Q: What does r2SCAN give for Ti35ZrN42 [P1, #1]?
A: The total magnetic moment per formula unit is 0.00 μB.